Computed values

With r2SCAN, we obtain for La4CuGe8 in Pmm2 a density ρ of 6.52 g/cm³. With r2SCAN, we obtain for Ca3Ir2Ge3 in Cmcm a density ρ of 7.26 g/cm³, a decomposition energy (negative if stable) of 15 meV/atom, a cohesive energy (E_coh) of 4.75 eV per atom and a N(EF) of 0.41 per eV per atom. With r2SCAN+rVV10, we obtain for amorphous Si41Ge17Te42 (remark: a learned potential made the glass) a density ρ of 4.40 g/cm³. Calculations on LaPdCuSn2 in P4/nmm with r2SCAN yield a density ρ of 8.22 g/cm³. Calculations on germanium-arsenic-tellurium glass (44 at.% Ge, 20 at.% As and 36 at.% Te) with r2SCAN+rVV10 (remark: a learned potential made the glass) yield a density ρ of 5.334 g/cm³, an elastic modulus of 31.046 GPa, a ⟨CN⟩ of 3.077, an average bond length of 2.600 Å and a per-atom formation energy of 0.084 eV per atom. With r2SCAN, we obtain for CuZn2GaSe4 in R3m a density ρ of 5.30 g/cm³. Calculations on ScVN2 in R-3m with r2SCAN yield a density ρ of 5.14 g/cm³, a decomposition energy (negative if stable) of 53 meV/atom, a cohesive energy (E_coh) of 6.28 eV per atom and a N(EF) of 0.21 per eV per atom. Calculations on HfWO4 in P21/c with r2SCAN yield a density ρ of 9.98 g/cm³, a decomposition energy (negative if stable) of 29 meV/atom, a cohesive energy (E_coh) of 7.21 eV per atom and a N(EF) of 0.07 per eV per atom. With r2SCAN, we obtain for NaTaWN4 in Pm a density ρ of 7.89 g/cm³, a decomposition energy (negative if stable) of 33 meV/atom and a cohesive energy (E_coh) of 5.97 eV per atom. Calculations on Rb3TlCu2Nb2O2Te6 in P21 with r2SCAN yield a density ρ of 4.85 g/cm³ and a cohesive energy (E_coh) of 3.83 eV per atom. Calculations on MgCuAs in Pnma with r2SCAN yield a density ρ of 5.56 g/cm³, a decomposition energy (negative if stable) of 15 meV/atom, a cohesive energy (E_coh) of 3.26 eV per atom and a N(EF) of 0.01 per eV per atom. Calculations on RaZn(CO3)2 in R-3 with r2SCAN yield a density ρ of 5.39 g/cm³, a decomposition energy (negative if stable) of 21 meV/atom and a cohesive energy (E_coh) of 5.48 eV per atom. With r2SCAN+rVV10, we obtain for La14.3Zr11.1Ti10.4O64.3 glass (remark: a learned potential made the glass) a density ρ of 5.502 g/cm³, an elastic modulus of 100.512 GPa, a mean coordination of the cations of 6.569, an average bond length of 2.256 Å and a per-atom formation energy of -3.637 eV per atom. When ZnSnAs2 (I-42d) is measured, the density is 5.53 g/cm³ (298 K, pycnometry). With r2SCAN, we obtain for chalcopyrite ZnSnAs2 in I-42d (no spin) a density ρ of 5.48 g/cm³ and a cohesive energy (E_coh) of 2.86 eV per atom. With r2SCAN+rVV10, we obtain for germanium-silicon-tellurium-selenium glass (19 at.% Ge, 8 at.% Si, 66 at.% Te and 7 at.% Se) (remark: a learned potential made the glass) a density ρ of 5.119 g/cm³, an elastic modulus of 19.600 GPa, a ⟨CN⟩ of 2.597, an average bond length of 2.631 Å and a per-atom formation energy of 0.022 eV per atom. Experiment gives Na2Ti3O7 (P21/m) a density of 3.507 g/cm³. Calculations on disodium trititanate in P21/m with r2SCAN+rVV10 yield a density ρ of 3.50 g/cm³, a decomposition energy (negative if stable) of 15 meV/atom and a cohesive energy (E_coh) of 6.14 eV per atom. Calculations on TaCo3B2 in P21/m with r2SCAN yield a density ρ of 10.80 g/cm³, a decomposition energy (negative if stable) of 112 meV/atom, a cohesive energy (E_coh) of 6.06 eV per atom and a N(EF) of 0.55 per eV per atom. Calculations on amorphous Si55Ca36Mg9 oxide with r2SCAN+rVV10 (remark: a learned potential made the glass) yield a density ρ of 2.75 g/cm³. Calculations on Si23.4Zr7.6P2O67 glass with r2SCAN+rVV10 (remark: a learned potential made the glass; the cells have voids) yield a density ρ of 2.83 g/cm³. Calculations on Hf3ZrN in C2/m with r2SCAN yield a density ρ of 11.34 g/cm³, a decomposition energy (negative if stable) of 6 meV/atom, a cohesive energy (E_coh) of 6.75 eV per atom and a N(EF) of 0.44 per eV per atom. Calculations on Ni3Se4O10Cl2 in C2/m with r2SCAN+U yield a density ρ of 4.32 g/cm³ and a decomposition energy (negative if stable) of -3 meV/atom. Calculations on LaBi2 in I4/mmm with r2SCAN+rVV10 yield a density ρ of 8.31 g/cm³, a decomposition energy (negative if stable) of 177 meV/atom, a cohesive energy (E_coh) of 3.79 eV per atom and a N(EF) of 0.40 per eV per atom. With rVV10, we obtain for Re3S5Te in Cm a density ρ of 8.035 g/cm³, an average nearest-neighbour interatomic distance of 2.468 Å, a unit cell dimension a of 5.633 Å, a c of 6.619 Å, a conventional unit cell angle β of 104.9 deg and an average nearest-neighbor distance at the 6-coordinate Re site of 2.494 Å. Calculations on ordered MgCd2Al0.5Ga0.5 in C2/m ((2,2) superlattice) with PBEsol yield a density ρ of 6.154 g/cm³ and a conventional unit cell angle β of 90.04 deg. With r2SCAN, we obtain for non-crystalline copper-molybdenum (71 at.% Cu and 29 at.% Mo) (remark: a learned potential made the glass) a density ρ of 9.266 g/cm³, a ⟨CN⟩ of 12.333, an average bond length of 2.643 Å and a per-atom formation energy of 0.244 eV per atom. With r2SCAN, we obtain for non-crystalline nickel-phosphorus (82 at.% Ni and 18 at.% P) (remark: a learned potential made the glass) a density ρ of 8.28 g/cm³. Calculations on In2Ga5N6Sb in R3m with r2SCAN yield a density ρ of 6.214 g/cm³, an average nearest-neighbour interatomic distance of 2.031 Å, a unit cell dimension a of 3.278 Å, a c of 67.52 Å and an average nearest-neighbor distance at the 4-coordinate N site of 2.016 Å. Calculations on BaPdS2 in I41/amd with r2SCAN+rVV10 yield a density ρ of 5.58 g/cm³, a decomposition energy (negative if stable) of 91 meV/atom and a cohesive energy (E_coh) of 4.56 eV per atom. With r2SCAN, we obtain for Hf5BN4 in I4/m a density ρ of 13.23 g/cm³, a decomposition energy (negative if stable) of -1 meV/atom, a cohesive energy (E_coh) of 7.43 eV per atom and a N(EF) of 0.23 per eV per atom. With r2SCAN, we obtain for Ta4CuNiAl4 in Amm2 a density ρ of 10.41 g/cm³, an average nearest-neighbour interatomic distance of 2.658 Å, a unit cell dimension a of 4.011 Å, a lattice parameter b of 4.014 Å, a c of 18.90 Å and an average nearest-neighbor distance at the 12-coordinate Ni site of 2.676 Å. With r2SCAN, we obtain for Be2PH in Cmcm a density ρ of 1.69 g/cm³, a decomposition energy (negative if stable) of 30 meV/atom and a cohesive energy (E_coh) of 3.54 eV per atom. In experiments on BaO2 (tetragonal, I4/mmm), the density is 5.43 g/cm³. With PBEsol, we obtain for barium dioxide in I41/amd a density ρ of 3.837 g/cm³ and a unit cell dimension a of 4.523 Å.